DFT results

r²SCAN+rVV10 shifted to the HSE06 gap gives TcICl3 in Cc a calculated absorption threshold measured from the band-gap energy of 0.00 eV, a photon energy hν at the 10 per micron onset of direct absorption of 2.02 eV, an absorption coefficient at 589 nm from direct transitions of 18 per μm and a photovoltaic efficiency limit of a 0.5 μm film from direct optical transitions of 24.1 %.
r²SCAN shifted to the HSE06 gap gives Sr4HgSn2 in R-3m a calculated absorption threshold measured from the band-gap energy of 0.65 eV, a photon energy hν at the 10 per micron onset of direct absorption of 1.08 eV, an absorption coefficient at 589 nm from direct transitions of 77 per μm and a photovoltaic efficiency limit of a 0.5 μm film from direct optical transitions of 4.4 %.